DFT results

With r²SCAN, we obtain for Sr3Pd2Au2Ge4 (Immm) a volume of the unit cell (Z = 2) of 500.1 Å³.
With r²SCAN, we obtain for B1 lead sulfide a volume of the unit cell (Z = 4) of 213.3 Å³.
With BEEF-vdW, we obtain for Rb2CdPbTe4 (I-42m) a volume of the unit cell (Z = 2) of 640.6 Å³.
Calculations on anti-ThCr2Si2-type La2BiO2 with MACE-MPA-0 (machine-learned potential) yield a volume of the unit cell of 235.6 Å³ and a number of formula units Z of 2.
With r²SCAN+rVV10, we obtain for CsTl2LaBr6 (R3) a volume of the unit cell (hexagonal axes) of 1234 Å³ and a number of atoms in the cell of 30.
With MS-B86bl, we obtain for Cs2AgAuTe2 (Amm2) a volume of the unit cell of 463.1 Å³ and a number of formula units Z of 2.
With GFN1-xTB (tight binding), we obtain for body-centered cubic platinum a volume of the unit cell of 34.39 Å³ and a number of atoms in the cell of 2.
Calculations on Ca2TiCrO6 (I4/mmm) with PBE+U yield a volume of the unit cell (20 atoms) of 227.4 Å³.
Calculations on Ca2Bi2Te3SeBr2 (Cm) with PET-OMat-S+D3(BJ) (machine-learned potential) yield a volume of the unit cell (20 atoms) of 670.6 Å³.
Calculations on MgPdSn2 (Cmcm) with r²SCAN yield a volume of the unit cell of 345.3 Å³ and a number of formula units Z of 4.
With r²SCAN+rVV10, we obtain for Th2ZnGa3 (Fmmm) a volume of the unit cell (Z = 8) of 1054 Å³.
With rVV10, we obtain for UPd2Ge2 (I4/mmm) (remark: not the ground state) a volume of the unit cell (10 atoms) of 189.8 Å³ and a volume per atom of 18.98 Å³.